Simulation summary

Q: What does r2SCAN give for Sr$_{5}$Sn$_{3}$ (I4/mcm, No. 140)?
A: The imaginary dielectric function ε$_{2}$ (interband only) at 3 eV is 8.4 and the imaginary dielectric function ε$_{2}$ (interband only) at 5 eV is 4.6.

Q: What does r2SCAN+SOC give for p-type transport in K$_{2}$C$_{2}$O$_{4}$·H$_{2}$O (C2/c, No. 15) (remark: The holes are so heavy that they may hop rather than move in bands, which the calculation assumes)?
A: The largest ratio of power factor to scattering time at room temperature is 4.9 ×10¹⁰ W/(m K² s) and the largest ratio of power factor to scattering time at 600 K is 5.0 ×10¹⁰ W/(m K² s).

Task: estimate the r2SCAN+rVV10 result for C9H16O3 (P21).
Answer: E$_{hull}$ 113 meV per atom, cohesive energy 4.46 eV atom⁻¹ and ρ 1.28 g/cm³

Q: What does rev-vdW-DF2 give for In2TiTe3 (P21/m)?
A: The V/N is 29.4 Å^3/atom.

Q: What does HSE06+SOC give for ZrSe$_{2}$ (R$\bar{3}$m, No. 166)?
A: The undoped electrical conductivity over relaxation time along the a axis at 600 K is 0.010 ×10¹⁸ per Ω m s, the undoped electrical conductivity over relaxation time along the a axis at 900 K is 0.19 ×10¹⁸ per Ω m s, the undoped electrical conductivity over relaxation time along the c axis at 600 K is 0.0033 ×10¹⁸ per Ω m s and the undoped electrical conductivity over relaxation time along the c axis at 900 K is 0.071 ×10¹⁸ per Ω m s.

Q: What does r2SCAN+U give for Bi$_{2}$NpO$_{6}$ (Pnnm, No. 58)?
A: The Np local moment is 0.89 Bohr magnetons.

Q: What does r2SCAN+rVV10 with HSE06 band edges give for Fm-3m NaCl(100) on Pmc21 AlInN2(100) [wurtzite (11-20)]?
A: The VBM of NaCl relative to AlInN$_{2}$ is -3.15 eV and the CBM of NaCl relative to AlInN$_{2}$ is 1.02 eV.

Q: What does r2SCAN give for Nb$_{2}$FeAl$_{3}$ (P6$_{3}$/mmc, No. 194)?
A: The density of electronic states at ε$_{F}$ is 0.34 per eV per atom.

Q: What does r2SCAN+rVV10 give for YInSe$_{3}$ (P3m1, No. 156)?
A: The conduction-band effective mass is 0.20 m_0.

Q: What does r2SCAN+rVV10 give for HgSiTe2 (I4/mcm)?
A: The V/N is 31.4 Å^3/atom.

Task: estimate the r2SCAN+U result for RbInNpCl$_{6}$ (P4$_{2}$nm, No. 102).
Answer: mean Rb Bader volume 29.0 Å³, mean In Bader volume 32.4 Å³, mean Np Bader volume 18.5 Å³ and mean Cl Bader volume 36.1 Å³

Q: What does r2SCAN+rVV10 with HSE06 band edges give for a vacant Hg site in HgZn$_{3}$Se$_{4}$ (Pmn2$_{1}$, No. 31) (remark: further charges may be stable)?
A: The no-phonon line energy for electron trapping by the defect in charge state -1 is 1.11 eV, the relaxation energy E$_{rel}$ (electron capture, initial charge -1) is 0.37 eV, the mean phonon energy of the q → q − 1 electron-capture transition with q = -1 is 18 meV, the Huang–Rhys factor (lower bound) for electron capture in the -1 charge state is 21.1, the configuration-coordinate crossing-point barrier for electron capture by the -1 charge state is 0.37 eV and the E$_{em}$ (radiative e⁻ capture, initial charge -1) is 0.74 eV.

Q: What does PBEsol give for Zn2KI5 (C2, monoclinic)?
A: The E$_{f}$ is -0.96 eV atom⁻¹.

Task: estimate the r2SCAN result for ScAu on Ga2AsSb(001).
Answer: interfacial energy 0.07 J m-2

Task: estimate the r2SCAN result for leucophane (NaCaBeSi$_{2}$O$_{6}$F).
Answer: main component V$_{zz}$ of the EFG tensor at Na -0.83 ×10²¹ V/m², η$_{Q}$(Na) 0.39, Na NQCC (absolute value) 2.09 MHz, highest-frequency Na NQR line 1.07 MHz, main component V$_{zz}$ of the EFG tensor at Ca -3.02 ×10²¹ V/m² and η$_{Q}$(Ca) 0.84

Q: What does r2SCAN+rVV10 give for InGaP$_{2}$(001) (P$\bar{4}$m2) [zincblende (100)] with a ZrSi(010) (Cmcm) overlayer (remark: this method failed a lab check: work of separation)?
A: The separation work is 1.13 J m-2.

Task: estimate the r2SCAN-L result for FeBe$_{3}$ (P4/mmm, No. 123) (+1.6% uniaxial deformation along [110], cell otherwise fixed) (remark: not the ground state; doubtful: it relaxed to a cell whose proportions differ from the given one's by over 8%).
Answer: calculated band-gap energy 0.00 eV

Q: What does r2SCAN give for La$_{2}$YGa$_{2}$ (C2/m, No. 12)?
A: The gallium 4s occupation number per atom is 1.2, the gallium 4s band centre (filled states only, Fermi level at zero) is -5.93 eV, the gallium 4p occupation number per atom is 2.3 and the gallium 4p band centre (filled states only, Fermi level at zero) is -1.36 eV.

Q: What does r2SCAN give for Cs$_{3}$Ag$_{2}$AcF$_{9}$ (P$\bar{3}$m1, No. 164)?
A: The actinium 5f occupation number per atom is 0.5, the actinium 5f band centre (filled states only, Fermi level at zero) is -4.01 eV, the fluorine 2p occupation number per atom is 5.6 and the fluorine 2p band centre (filled states only, Fermi level at zero) is -3.83 eV.

Task: estimate the r2SCAN+U result for SrCrF$_{6}$ (C2/m, No. 12).
Answer: ρ 4.21 g/cm³

Q: What does r2SCAN shifted to the HSE06 gap give for LuBiO$_{4}$ (P2/c, No. 13)?
A: The calculated offset of the absorption onset above the band gap is 0.08 eV, the direct absorption onset at α = 10 μm⁻¹ is 2.68 eV, the optical absorption coefficient for vertical transitions at a wavelength of 589 nm is 1.2 per μm and the theoretical maximum power conversion efficiency of a 0.5 μm thick solar cell from direct absorption is 19.6 %.

Q: What does r2SCAN+rVV10 give for Fe$_{2}$O$_{3}$(01$\bar{1}$2) (R$\bar{3}$c) with a GaN(11$\bar{2}$0) (P6$_{3}$mc) overlayer?
A: The separation work is 2.67 J m-2, the minimum distance across the interface d$_{min}$ is 1.91 angstrom and the interfacial dipole shift is -0.0571 eV.

Task: estimate the r2SCAN result for the Fe$_{3}$Si/a-ZrO$_{2}$ interface (remark: a learned potential made the glass; this method failed a lab check: effective work function on HfO₂).
Answer: effective work function 4.264 eV

Task: estimate the r2SCAN result for Ca$_{2}$FeNi$_{3}$Ge$_{4}$ (P$\bar{4}$m2, No. 115).
Answer: ω$_{p}$ 2.85 eV, Fermi-surface rms average of v$_{F}$ 3.30 ×10⁵ m/s, resistivity–mean free path product (ρλ) 22.0 ×10⁻¹⁶ Ω m², min. plasma freq. 1.66 eV, largest principal plasma frequency 3.29 eV and ρ$_{0λ}$ along the best axis 17.0 ×10⁻¹⁶ Ω m²

Task: estimate the r2SCAN with HSE06 band edges result for the Y/a-HfSiO$_{4}$ interface (remark: a learned potential made the glass; doubtful).
Answer: barrier height Φ$_{Bp}$ 5.11 eV

Q: What does r2SCAN give for AuNbSe$_{2}$ (P6$_{3}$/mmc, No. 194)?
A: The gold 5d occupation number per atom is 9.6, the gold 5d band centre (filled states only, Fermi level at zero) is -3.93 eV, the niobium 4d occupation number per atom is 4.3, the niobium 4d band centre (filled states only, Fermi level at zero) is -2.87 eV, the selenium 4p occupation number per atom is 4.4 and the selenium 4p band centre (filled states only, Fermi level at zero) is -4.17 eV.

Task: estimate the r2SCAN result for melilite-type La$_{2}$Be$_{2}$GeO$_{7}$.
Answer: C$_{11}$ 263 GPa, C$_{12}$ 113 GPa, C$_{13}$ 96.1 GPa, C$_{33}$ 235 GPa, C$_{44}$ 70.9 GPa and C$_{66}$ 84.7 GPa

Q: What does r2SCAN give for Y$_{5}$P$_{4}$S (I4/m, No. 87)?
A: The electron-phonon interaction constant λ$_{el}$-ph is 0.16, the percentage of the electron-phonon coupling constant λ from the three lowest branches is 9 %, the SC transition temperature (Tc) is 0.00 K, the anisotropic superconducting transition temperature is 0.00 K, the phonon-enhanced Sommerfeld coefficient is 4.8 mJ/(K² mol of formula units) and the DOS at E$_{F}$ summed over both spin channels is 0.18 per eV per atom.

Task: estimate the r2SCAN result for Mg$_{2}$Zr (I4/mmm, No. 139).
Answer: log-log slope of magnetic moment versus volume 0.89 and bulk modulus (K) 56.9 GPa

Task: estimate the r2SCAN+rVV10 result for RbSc$_{2}$Br$_{6}$ (C2/m, No. 12).
Answer: E$_{hull}$ 22 meV per atom, cohesive energy 3.92 eV atom⁻¹ and ρ 3.50 g/cm³

Q: What does r2SCAN+rVV10 and r2SCAN give for AgC$_{4}$N$_{3}$ (Ima2, No. 46)?
A: The C$_{44}$ is 9.3 GPa, the C$_{55}$ is 0.6 GPa and the C$_{66}$ is 4.9 GPa.

Q: What does r2SCAN+U give for FeCo2NaF8 (Cmmm, orthorhombic)?
A: The E$_{f}$ is -2.56 eV atom⁻¹.